DFT results

| formula | symmetry | case | method | wire-grid extinction ratio at 193 nm [dB] | wire-grid transmittance at 193 nm [%] |
|---|---|---|---|---|---|
| Pd<sub>5</sub>GaP | P4/mmm | gap: HSE06, wavelength: 193, period: 100, width: 30, height: 150 | Meep, on PBEsol | 22.8 | 28 |